First-principles data

Cs3 Na2 P3 Sn1 (Cmce, no. 64) by r2SCAN+rVV10 and r2SCAN => electron Fröhlich coupling constant 1.67, electron polaron binding energy E$_{p}$ 39 meV, electron effective mass including polaronic renormalisation 0.97 m0, average LO phonon energy 23 meV
Cs1 F2 O2 P1 (Pnma, no. 62) by DFT (r2SCAN) => electron Fröhlich coupling constant 4.72, electron polaron binding energy E$_{p}$ 129 meV, electron effective mass including polaronic renormalisation 1.8 m0, average LO phonon energy 25 meV
Al2 Mg3 N4 (C2/c, no. 15) by DFT (r2SCAN) => electron Fröhlich coupling constant 1.17, electron polaron binding energy E$_{p}$ 88 meV, electron effective mass including polaronic renormalisation 0.37 m0, average LO phonon energy 74 meV
Ca1 Hf1 N2 (R-3m, no. 166) by DFT (r2SCAN) => electron Fröhlich coupling constant 0.883, electron polaron binding energy E$_{p}$ 63 meV, electron effective mass including polaronic renormalisation 0.36 m0, hole Fröhlich coupling constant 1.05, polaron binding energy E$_{p}$ (holes) 75 meV, hole-polaron mass m$_{pol}$ 0.61 m0
rankinite (Ca$_{3}$Si$_{2}$O$_{7}$) by DFT (r2SCAN) => electron Fröhlich coupling constant 2.85, electron polaron binding energy E$_{p}$ 177 meV, electron effective mass including polaronic renormalisation 0.98 m0, hole Fröhlich coupling constant 7.13, average LO phonon energy 60 meV
olivine-type Mg$_{2}$SiS$_{4}$ (Pnma, no. 62) by DFT (r2SCAN) => electron Fröhlich coupling constant 1.29, electron polaron binding energy E$_{p}$ 62 meV, electron effective mass including polaronic renormalisation 0.60 m0, hole Fröhlich coupling constant 1.88, polaron binding energy E$_{p}$ (holes) 91 meV, hole-polaron mass m$_{pol}$ 1.5 m0
Cl9 In2 Ta3 (C2/m, no. 12) by r2SCAN+rVV10 and r2SCAN => electron Fröhlich coupling constant 3.94, electron polaron binding energy E$_{p}$ 68 meV, electron effective mass including polaronic renormalisation 4.1 m0, hole Fröhlich coupling constant 3.56, polaron binding energy E$_{p}$ (holes) 61 meV, hole-polaron mass m$_{pol}$ 2.8 m0
O5 Se2 Zn1 (Pbcn, no. 60) by DFT (r2SCAN) => electron Fröhlich coupling constant 3.67, electron polaron binding energy E$_{p}$ 202 meV, electron effective mass including polaronic renormalisation 3.9 m0, hole Fröhlich coupling constant 3.58, polaron binding energy E$_{p}$ (holes) 197 meV, hole-polaron mass m$_{pol}$ 3.7 m0
SrCa2Se3 (P-3m1) by r2SCAN+rVV10 and r2SCAN => electron Fröhlich coupling constant 1.48, electron polaron binding energy E$_{p}$ 46 meV, electron effective mass including polaronic renormalisation 0.53 m0, hole Fröhlich coupling constant 1.78, polaron binding energy E$_{p}$ (holes) 55 meV, hole-polaron mass m$_{pol}$ 0.95 m0
TlBS2 (R-3m) by DFT (r2SCAN) => electron Fröhlich coupling constant 4.21, electron polaron binding energy E$_{p}$ 78 meV, hole Fröhlich coupling constant 3.31, polaron binding energy E$_{p}$ (holes) 60 meV, average LO phonon energy 17 meV
fluorite CdF$_{2}$ by DFT (r2SCAN) => electron Fröhlich coupling constant 2.69, electron polaron binding energy E$_{p}$ 134 meV, electron effective mass including polaronic renormalisation 0.70 m0, hole Fröhlich coupling constant 7.29, average LO phonon energy 48 meV
O6 Th1 Ti2 (C2/c, no. 15) by DFT (r2SCAN) => electron Fröhlich coupling constant 4.79, electron polaron binding energy E$_{p}$ 390 meV, average LO phonon energy 77 meV